DFT results

C<sub>8</sub>H<sub>16</sub>CuN<sub>8</sub>Pt [No. 2]
functional: r2SCAN+rVV10
mean Bader charge (Cu): 1.09 e
mean Bader charge (Pt): 0.62 e
mean Bader charge (C): 0.59 e
mean Bader charge (N): -1.27 e
mean Bader charge (H): 0.24 e

Y<sub>3</sub>NiPd<sub>2</sub> [No. 123]
functional: DFT-r2SCAN
mean Bader charge (Y): 1.60 e
mean Bader charge (Ni): -1.56 e
mean Bader charge (Pd): -1.61 e

SrTe<sub>2</sub> [No. 15]
functional: r2SCAN+rVV10
mean Bader charge (Sr): 1.49 e
mean Bader charge (Te): -0.74 e

La<sub>2</sub>Rh<sub>3</sub>ZnSn<sub>4</sub> [No. 115]
functional: DFT-r2SCAN
mean Bader charge (La): 1.58 e
mean Bader charge (Rh): -1.10 e
mean Bader charge (Zn): -0.07 e
mean Bader charge (Sn): 0.05 e

YMnTeO<sub>6</sub> [No. 15]
functional: r2SCAN+U
mean Bader charge (Y): 2.36 e
mean Bader charge (Mn): 1.86 e
mean Bader charge (Te): 3.45 e
mean Bader charge (O): -1.28 e

SrNiPuO<sub>6</sub> [No. 15]
functional: r2SCAN+U
mean Bader charge (Sr): 1.71 e
mean Bader charge (Ni): 1.46 e
mean Bader charge (Pu): 2.74 e
mean Bader charge (O): -0.99 e

Pd<sub>4</sub>Si [No. 125]
functional: DFT-r2SCAN
mean Bader charge (Pd): -0.29 e
mean Bader charge (Si): 1.14 e

Mg2GaVN4 [Pmn21]
functional: DFT-r2SCAN
mean Bader charge (Mg): 1.70 e
mean Bader charge (Ga): 1.65 e
mean Bader charge (V): 2.00 e
mean Bader charge (N): -1.76 e

Tl<sub>2</sub>BrCl [No. 123]
functional: r2SCAN+rVV10
mean Bader charge (Tl): 0.70 e
mean Bader charge (Br): -0.66 e
mean Bader charge (Cl): -0.74 e

BaAu3Al4 [P4/mmm]
functional: DFT-r2SCAN
mean Bader charge (Ba): 1.29 e
mean Bader charge (Au): -2.67 e
mean Bader charge (Al): 1.68 e

KCaHgCl<sub>5</sub> [No. 15]
functional: r2SCAN+rVV10
mean Bader charge (K): 0.88 e
mean Bader charge (Ca): 1.60 e
mean Bader charge (Hg): 0.90 e
mean Bader charge (Cl): -0.68 e

ScGa(BO3)2 [R-3]
functional: DFT-r2SCAN
mean Bader charge (Sc): 2.19 e
mean Bader charge (Ga): 2.07 e
mean Bader charge (B): 2.42 e
mean Bader charge (O): -1.52 e